DFT results

- CoSrO₂Br in Cmcm, no. 63: r2SCAN with spin–orbit coupling m_orb(Co) for M ∥ a 0.094 μB, mL(Co) with spins along the c direction 0.095 μB
- Co₂MnLa in Pmmn, no. 59: r2SCAN with spin–orbit coupling m_orb(Co) for M ∥ a 0.078 μB, mL(Co) with spins along the c direction 0.060 μB